compound & symmetry & case & functional & cleavage energy [J/m^2] \\
\hline
BN & Fmm2 & sheet, 3 layers & LDA & 0.32 \\
beta-InSe & P6_3/mmc, #194 & sheet, 2 ML & PBE+D3(BJ) & 0.30 \\
4H-SnS2 & P6_3mc, #186 & sheet, 3 ML & PET-OMAD-S+D3(BJ) (machine-learned potential) & 0.53 \\
Nb1 S8 Sn2 W1 & Cm, #8 & sheet, 1 layer thick & PBE+D3(BJ) & 0.44 \\
Mo1 Se1 Te1 & P-3m1, #164 & sheet, 4 ML & PET-OMAD-S+D3(BJ) (machine-learned potential) & 1.05 \\
BiSbSeTe2 & C2/m & sheet, 1 layer & PET-OMat-S+D3(BJ) (machine-learned potential) & 0.39 \\
Ge1 I1 P1 Yb1 & R3m, #160 & sheet, 2 ML & rev-vdW-DF2 & 0.46 \\
Hf1 Se6 Sn2 & C2/m, #12 & sheet, 1 layer thick & MACE-MPA-0+D3(BJ) (machine-learned potential) & 0.37 \\
ZnWO4 & C2/c & sheet, 1 layer & r²SCAN+rVV10 & 0.43 \\
SnGeSb4Te8 & Cm & sheet, 1 layer & PBE+D3(BJ) & 0.48 \\
Hf1 S1 Se1 & Cm, #8 & sheet, 2 ML & PBE+D3(BJ) & 0.42 \\
B3 N1 P2 & Cmcm, #63 & sheet, 1 layer thick & rev-vdW-DF2 & 0.38 \\
As1 Cl1 Ta1 & R3m, #160 & sheet, 1 layer thick & PBE+D3(BJ) & 0.54 \\
Mo3 S8 W1 & Cm, #8 & sheet, 1 layer thick & PBE+D3(BJ) & 0.53 \\
In3GaSe3S & Cm & sheet, 2 layers & PET-OMat-S+D3(BJ) (machine-learned potential) & 0.31 \\
ZrMo3Se3Te5 & Pm & sheet, 1 layer & PBE+D3(BJ) & 0.64 \\